Calculated properties

* LiAl(BH4)4 [P-4]: r2SCAN+rVV10, harmonic upper-to-lower edge frequency ratio of the lowest phonon band gap (r2SCAN, 1 if no gap) 1.02, zero-point energy (r2SCAN) 206.3 meV per atom, r2SCAN vibrational entropy at 298 K 207 J/(mol K), constant-volume heat capacity at 298 K (r2SCAN, harmonic approximation) 216 J/(mol K)
* ordered Ba$_{0.5}$Sr$_{0.5}$Br$_{2}$ [Pmc2$_{1}$, orthorhombic], element: Sr: r2SCAN+rVV10, harmonic upper-to-lower edge frequency ratio of the lowest phonon band gap (r2SCAN, 1 if no gap) 1, zero-point energy (r2SCAN) 17.3 meV per atom, r2SCAN vibrational entropy at 298 K 141.9 J/(mol K), average vibrational frequency of Sr (r2SCAN) 94 1/cm, average force constant of the Sr atoms from the r2SCAN meta-GGA 54 N/m, RMS displacement of Sr along one axis at 0 K (r2SCAN) 0.0515 Å
* Rb$_{2}$AgBi [Cmcm, orthorhombic], element: Rb: r2SCAN, harmonic upper-to-lower edge frequency ratio of the lowest phonon band gap (r2SCAN, 1 if no gap) 1.48, zero-point energy (r2SCAN) 12.1 meV per atom, r2SCAN vibrational entropy at 298 K 228.8 J/(mol K), average vibrational frequency of Rb (r2SCAN) 61 1/cm, average force constant of the Rb atoms from the r2SCAN meta-GGA 20 N/m, RMS displacement of Rb along one axis at 0 K (r2SCAN) 0.0611 Å
* Li$_{3}$Ge [Fm$\bar{3}$m, cubic]: r2SCAN, harmonic upper-to-lower edge frequency ratio of the lowest phonon band gap (r2SCAN, 1 if no gap) 1.34, zero-point energy (r2SCAN) 48.8 meV per atom, r2SCAN vibrational entropy at 298 K 98.0 J/(mol K)
* Ti2SnB [R-3m]: r2SCAN, harmonic upper-to-lower edge frequency ratio of the lowest phonon band gap (r2SCAN, 1 if no gap) 1.48, zero-point energy (r2SCAN) 56.9 meV per atom, r2SCAN vibrational entropy at 298 K 94.4 J/(mol K)
* Sm3Mg2N5S2 [P4/nmm]: r2SCAN+rVV10, harmonic upper-to-lower edge frequency ratio of the lowest phonon band gap (r2SCAN, 1 if no gap) 4.39, zero-point energy (r2SCAN) 54.0 meV per atom, r2SCAN vibrational entropy at 298 K 323 J/(mol K)
* LiCdI3 [P3m1]: r2SCAN+rVV10, harmonic upper-to-lower edge frequency ratio of the lowest phonon band gap (r2SCAN, 1 if no gap) 1.58, zero-point energy (r2SCAN) 22.1 meV per atom, r2SCAN vibrational entropy at 298 K 241.0 J/(mol K), constant-volume heat capacity at 298 K (r2SCAN, harmonic approximation) 119.0 J/(mol K)
* NaBi2InO6 [P3], element: Bi: r2SCAN, harmonic upper-to-lower edge frequency ratio of the lowest phonon band gap (r2SCAN, 1 if no gap) 1, zero-point energy (r2SCAN) 52.6 meV per atom, r2SCAN vibrational entropy at 298 K 247 J/(mol K), average vibrational frequency of Bi (r2SCAN) 127 1/cm, average force constant of the Bi atoms from the r2SCAN meta-GGA 302 N/m, RMS displacement of Bi along one axis at 0 K (r2SCAN) 0.0298 Å
* (HF)$_{4}$(ClF) [Cm, monoclinic]: r2SCAN+D4, harmonic upper-to-lower edge frequency ratio of the lowest phonon band gap (r2SCAN, 1 if no gap) 1.52, zero-point energy (r2SCAN) 140.8 meV per atom, r2SCAN vibrational entropy at 298 K 242 J/(mol K)
* LiIrS$_{2}$ [P$\bar{3}$m1, trigonal], element: Li: r2SCAN+rVV10, harmonic upper-to-lower edge frequency ratio of the lowest phonon band gap (r2SCAN, 1 if no gap) 1, zero-point energy (r2SCAN) 47.3 meV per atom, r2SCAN vibrational entropy at 298 K 96.0 J/(mol K), average vibrational frequency of Li (r2SCAN) 256 1/cm, average force constant of the Li atoms from the r2SCAN meta-GGA 29 N/m, RMS displacement of Li along one axis at 0 K (r2SCAN) 0.1014 Å
* Bi$_{2}$Th$_{3}$O$_{7}$Se$_{2}$ [P$\bar{3}$m1, trigonal]: r2SCAN+rVV10, harmonic upper-to-lower edge frequency ratio of the lowest phonon band gap (r2SCAN, 1 if no gap) 1, zero-point energy (r2SCAN) 45.5 meV per atom, r2SCAN vibrational entropy at 298 K 398 J/(mol K)
* La$_{2}$CF [R$\bar{3}$m, rhombohedral]: r2SCAN+rVV10, harmonic upper-to-lower edge frequency ratio of the lowest phonon band gap (r2SCAN, 1 if no gap) 1.07, zero-point energy (r2SCAN) 36.7 meV per atom, r2SCAN vibrational entropy at 298 K 125.6 J/(mol K)
* RuRhSb$_{2}$ [P2$_{1}$/m, monoclinic], element: Sb: r2SCAN, harmonic upper-to-lower edge frequency ratio of the lowest phonon band gap (r2SCAN, 1 if no gap) 1, zero-point energy (r2SCAN) 29.0 meV per atom, r2SCAN vibrational entropy at 298 K 137.2 J/(mol K), average vibrational frequency of Sb (r2SCAN) 153 1/cm, average force constant of the Sb atoms from the r2SCAN meta-GGA 185 N/m, RMS displacement of Sb along one axis at 0 K (r2SCAN) 0.0323 Å
* TlLuMg3S5 [P2/m]: r2SCAN+rVV10, harmonic upper-to-lower edge frequency ratio of the lowest phonon band gap (r2SCAN, 1 if no gap) 1, zero-point energy (r2SCAN) 36.0 meV per atom, r2SCAN vibrational entropy at 298 K 316 J/(mol K)
* Sr$_{4}$NiPdCu$_{2}$ [P$\bar{6}$m2, hexagonal]: r2SCAN+rVV10, harmonic upper-to-lower edge frequency ratio of the lowest phonon band gap (r2SCAN, 1 if no gap) 1, zero-point energy (r2SCAN) 20.8 meV per atom, r2SCAN vibrational entropy at 298 K 343.2 J/(mol K)
* TeO$_{2}$ [P$\bar{4}$2$_{1}$m, tetragonal]: r2SCAN+rVV10, harmonic upper-to-lower edge frequency ratio of the lowest phonon band gap (r2SCAN, 1 if no gap) 1.06, zero-point energy (r2SCAN) 60.9 meV per atom, r2SCAN vibrational entropy at 298 K 74.1 J/(mol K); vs expt.: TeO2 (P41212): standard entropy = 16.99 cal/(mol K) (298 K)
* Cs$_{2}$ZrI$_{6}$ [Fm$\bar{3}$m, cubic], element: Cs: r2SCAN+rVV10, harmonic upper-to-lower edge frequency ratio of the lowest phonon band gap (r2SCAN, 1 if no gap) 1.27, zero-point energy (r2SCAN) 13.6 meV per atom, r2SCAN vibrational entropy at 298 K 504.9 J/(mol K), average vibrational frequency of Cs (r2SCAN) 42 1/cm, average force constant of the Cs atoms from the r2SCAN meta-GGA 15 N/m, RMS displacement of Cs along one axis at 0 K (r2SCAN) 0.057 Å
* LiPtAl2 [Fm-3m]: r2SCAN, harmonic upper-to-lower edge frequency ratio of the lowest phonon band gap (r2SCAN, 1 if no gap) 1.47, zero-point energy (r2SCAN) 48.4 meV per atom, r2SCAN vibrational entropy at 298 K 99.6 J/(mol K)
* Ca$_{2}$ZnGe [P2$_{1}$/m, monoclinic]: r2SCAN, harmonic upper-to-lower edge frequency ratio of the lowest phonon band gap (r2SCAN, 1 if no gap) 1, zero-point energy (r2SCAN) 26.2 meV per atom, r2SCAN vibrational entropy at 298 K 146.4 J/(mol K)
* ZnBe$_{2}$Br$_{6}$ [Pmm2, orthorhombic]: r2SCAN+rVV10, harmonic upper-to-lower edge frequency ratio of the lowest phonon band gap (r2SCAN, 1 if no gap) 1.1, zero-point energy (r2SCAN) 36.2 meV per atom, r2SCAN vibrational entropy at 298 K 318.6 J/(mol K), constant-volume heat capacity at 298 K (r2SCAN, harmonic approximation) 202.5 J/(mol K)
* Li$_{9}$Zn$_{2}$P$_{2}$F$_{7}$ [P4/nmm, tetragonal]: r2SCAN, harmonic upper-to-lower edge frequency ratio of the lowest phonon band gap (r2SCAN, 1 if no gap) 1, zero-point energy (r2SCAN) 55.9 meV per atom, r2SCAN vibrational entropy at 298 K 406 J/(mol K)
* CdZnTe2 [P-4m2], element: Te: r2SCAN, harmonic upper-to-lower edge frequency ratio of the lowest phonon band gap (r2SCAN, 1 if no gap) 1, zero-point energy (r2SCAN) 20.7 meV per atom, r2SCAN vibrational entropy at 298 K 177.6 J/(mol K), constant-volume heat capacity at 298 K (r2SCAN, harmonic approximation) 96.8 J/(mol K), average vibrational frequency of Te (r2SCAN) 110 1/cm, RMS displacement of Te along one axis at 298 K (r2SCAN) 0.115 Å
* Li2Hf3O7 [P63]: r2SCAN, harmonic upper-to-lower edge frequency ratio of the lowest phonon band gap (r2SCAN, 1 if no gap) 1.07, zero-point energy (r2SCAN) 69.1 meV per atom, r2SCAN vibrational entropy at 298 K 217 J/(mol K)
* BaSi$_{2}$B$_{2}$O$_{8}$ [P$\bar{3}$, trigonal]: r2SCAN, harmonic upper-to-lower edge frequency ratio of the lowest phonon band gap (r2SCAN, 1 if no gap) 1.09, zero-point energy (r2SCAN) 105.3 meV per atom, r2SCAN vibrational entropy at 298 K 183 J/(mol K)
* NaInTe$_{2}$ [I4/mcm, tetragonal], element: Na: r2SCAN, harmonic upper-to-lower edge frequency ratio of the lowest phonon band gap (r2SCAN, 1 if no gap) 1, zero-point energy (r2SCAN) 17.0 meV per atom, r2SCAN vibrational entropy at 298 K 197.6 J/(mol K), constant-volume heat capacity at 298 K (r2SCAN, harmonic approximation) 97.6 J/(mol K), average vibrational frequency of Na (r2SCAN) 75 1/cm
* ZnGa$_{2}$GeN$_{4}$ [Pmn2$_{1}$, orthorhombic], element: Ge: r2SCAN+rVV10, harmonic upper-to-lower edge frequency ratio of the lowest phonon band gap (r2SCAN, 1 if no gap) 1.45, zero-point energy (r2SCAN) 78.4 meV per atom, r2SCAN vibrational entropy at 298 K 130.4 J/(mol K), average vibrational frequency of Ge (r2SCAN) 286 1/cm, average force constant of the Ge atoms from the r2SCAN meta-GGA 460 N/m, RMS displacement of Ge along one axis at 0 K (r2SCAN) 0.0324 Å
* marcasite-type OsP$_{2}$ [Pnnm, orthorhombic]: r2SCAN, harmonic upper-to-lower edge frequency ratio of the lowest phonon band gap (r2SCAN, 1 if no gap) 1.04, zero-point energy (r2SCAN) 56.6 meV per atom, r2SCAN vibrational entropy at 298 K 60.9 J/(mol K); vs expt.: standard entropy = 84 J/(mol K) (298 K)
* Be$_{2}$SiON$_{2}$ [I$\bar{4}$m2, tetragonal]: r2SCAN, harmonic upper-to-lower edge frequency ratio of the lowest phonon band gap (r2SCAN, 1 if no gap) 1, zero-point energy (r2SCAN) 116.9 meV per atom, r2SCAN vibrational entropy at 298 K 42.0 J/(mol K)
* LuAuSi [P$\bar{6}$m2, hexagonal]: r2SCAN, harmonic upper-to-lower edge frequency ratio of the lowest phonon band gap (r2SCAN, 1 if no gap) 1.22, zero-point energy (r2SCAN) 28.9 meV per atom, r2SCAN vibrational entropy at 298 K 114.3 J/(mol K)
* K$_{6}$HgTeSe$_{3}$ [P6$_{3}$mc, hexagonal], element: K: r2SCAN+rVV10, harmonic upper-to-lower edge frequency ratio of the lowest phonon band gap (r2SCAN, 1 if no gap) 1, zero-point energy (r2SCAN) 18.7 meV per atom, r2SCAN vibrational entropy at 298 K 503 J/(mol K), average vibrational frequency of K (r2SCAN) 109 1/cm, average spring constant of potassium atoms at the r2SCAN level with a dispersion correction 30 N/m, RMS displacement of K along one axis at 0 K (r2SCAN) 0.068 Å
* NaTlS$_{2}$ [I4/mcm, tetragonal], element: Na: r2SCAN, harmonic upper-to-lower edge frequency ratio of the lowest phonon band gap (r2SCAN, 1 if no gap) 1.09, zero-point energy (r2SCAN) 26.5 meV per atom, r2SCAN vibrational entropy at 298 K 163.6 J/(mol K), average vibrational frequency of Na (r2SCAN) 94 1/cm, average force constant of the Na atoms from the r2SCAN meta-GGA 14 N/m
* SrCaPd$_{2}$H$_{4}$ [P4/mmm, tetragonal]: r2SCAN, harmonic upper-to-lower edge frequency ratio of the lowest phonon band gap (r2SCAN, 1 if no gap) 2.11, zero-point energy (r2SCAN) 86.5 meV per atom, r2SCAN vibrational entropy at 298 K 173.6 J/(mol K), constant-volume heat capacity at 298 K (r2SCAN, harmonic approximation) 130.4 J/(mol K)